When P4/mmm CoPt(100) on Fm-3m Na2Te(110), fit 2 is calculated with r²SCAN+rVV10 (remark: this method failed a lab check: work of separation), the work of separation is 1.46 J/m². When K2MgNpO6 (space group No. 225) is calculated with r²SCAN, the plasma frequency is 0.84 eV, the rms Fermi velocity is 0.55 ×10⁵ m/s, the resistivity times mean free path is 41.5 ×10⁻¹⁶ Ω m² and the spin polarisation of current is -100 %. When wolframite-type indium vanadate is calculated with HSE, the calculated widest gap near the Fermi level is 3.031 eV and the calculated gap between filled and empty levels is 3.031 eV. When Ni2CrSe4 (space group No. 74) is calculated with r²SCAN, the volume is 18.7 Å³/atom. When Ni2HfSn (space group No. 194) is calculated with r²SCAN, the field gradient Vzz (Ni) is -2.63 ×10²¹ V/m², the field gradient's asymmetry (Ni) is 0.00, the quadrupole coupling size (Ni) is 10.3 MHz, the highest NQR line (Ni) is 5.15 MHz, the field gradient Vzz (Hf) is -13.1 ×10²¹ V/m² and the field gradient's asymmetry (Hf) is 0.00. We ran r²SCAN on Sc8Ag (space group No. 139) and found that its interband ε2 (3 eV) is 8.3 and its interband ε2 (5 eV) is 4.0. We ran r²SCAN on WPdB (space group No. 63) (remark: metallic, and in good metals electrons carry most of the heat) and found that its bulk over shear modulus is 2.51, its longitudinal sound speed is 5.45 km/s, its transverse sound speed is 2.78 km/s, its mean sound speed is 3.11 km/s, its Debye temperature is 407 K and its minimum lattice thermal conductivity is 1.2 W/(m K). When neutral V_Hf in ordered Hf0.5Zr0.5Au (space group No. 99) (32-atom simulation cell, with respect to the elemental phases) is calculated with PET-OMat-S (machine-learned potential), the formation energy is 3.06 eV. We ran PET-OMat-S (machine-learned potential) on Mg2ZnN2 (space group No. 12) and found that its lowest optical phonon at the zone centre (negative if imaginary) is 106.8 cm⁻¹, its mean lattice thermal conductivity at 300 K is 6.291 W/(m K) and its mean lattice thermal conductivity at 300 K with a single isotope of each element is 6.455 W/(m K). When Tl2PaWO6 (space group No. 225) is calculated with r²SCAN, the formation energy is -2.34 eV/atom. We ran r²SCAN on ZrTa2N (space group P4/nmm) and found that its density is 12.59 g/cm³, its energy above competing phases is 36 meV/atom, its cohesive energy is 7.54 eV/atom and its states at Fermi level is 0.62 per eV per atom. We ran r²SCAN + SOC on electrons as charge carriers in BaIn2As2 (space group No. 10) (remark: The undoped crystal's own electrons and holes change the coefficient by 10 μV/K or more up to 10¹⁸ per cm³ at 900 K, and the second set's often at heavier doping and lower temperature too. Those values hang on the gap, and on giving electrons and holes the same relaxation time. r2SCAN usually makes a gap too narrow. HSE06 gives these bands a gap of 0.67 eV) and found that its Seebeck coefficient at 300 K (doping 1e+18 per cm³) is -240 μV/K, its Seebeck coefficient at 300 K (doping 1e+19 per cm³) is -91 μV/K and its Seebeck coefficient at 300 K (doping 1e+20 per cm³) is -41 μV/K. We ran r²SCAN+rVV10 on KNi(N2HS2)(CN)2 (space group No. 14) and found that its energy above hull is 331 meV/atom, its cohesive energy is 4.50 eV/atom and its density is 2.17 g/cm³. We ran r²SCAN+rVV10 on RbCrSnSe4 (space group No. 6) and found that its energy above hull is 0.0 meV/atom, its cohesive energy is 3.57 eV/atom, its density is 4.70 g/cm³ and its formation energy with spin-orbit coupling is -0.871 eV/atom. We ran r²SCAN on strontium germanate (space group No. 15) and found that its energy above hull is 49 meV/atom, its cohesive energy is 5.31 eV/atom and its density is 4.59 g/cm³. When SrGeO3 (triclinic, P-1) is measured, the density is 4.47 g/cm³ (direct density measurement). We ran r²SCAN+rVV10 on Sr2LaZn2As4 (space group No. 12) and found that its bulk modulus is 57 GPa.